monoclinic RhSbP in P2<sub>1</sub>/c, #14
functional: r2SCAN+rVV10
mass density: 7.71 g/cm³
ΔE vs. competing phases: -4 meV atom⁻¹
crystal binding energy relative to isolated atoms: 4.67 eV per atom

monoclinic Cu<sub>2</sub>NiCl<sub>6</sub> in C2/m, #12
functional: r2SCAN+U
mass density: 3.29 g/cm³
ΔE vs. competing phases: 26 meV atom⁻¹